Simulation summary

full-Heusler HfRh2Al; r²SCAN; unit cell volume 245.5 Å³; number of atoms in the cell 16
Ag1 Au1 F6 (space group P3); r²SCAN; unit cell volume 401.1 Å³; number of formula units Z 3
Al1 Ga5 Sb6 (space group P3m1); MACE-MPA-0 (machine-learned potential); volume of the unit cell 358.0 Å³; number of atoms in the cell 12
NbHSe2 (space group R3m); r2SCAN+rVV10; cell volume V (hexagonal axes, Z = 3) 203.5 Å³
Au2CuIn (space group I4/mmm); GGA-PBEsol; unit cell volume 132.7 Å³; number of atoms in the cell 8; volume per atom 16.58 Å³
Cd2 Pd2 Sc1 (space group C2/m); HSE12; cell volume (10 atoms) 180.2 Å³
Ag3InF7 (space group Cm); r²SCAN; cell volume (Z = 2) 315.3 Å³
Al2 Ga2 Mg7 (space group C2/m); r²SCAN; unit cell volume 444.8 Å³; number of formula units Z 2
Ac3 In1 S6 (space group Cmc21); r2SCAN+rVV10; cell volume 1166 Å³; number of formula units Z 4
Ta4Al3 (space group I4/mmm); GGA-PBEsol; unit cell volume 239.1 Å³; number of formula units Z 2; volume per atom 17.08 Å³
La3PS2 (space group Immm); MS1; cell volume (12 atoms) 314.6 Å³; volume per atom 26.21 Å³
Ge1 Si4 Sn3 (space group P-43m); GGA-PBEsol; unit-cell volume 203.6 Å³; number of formula units Z 1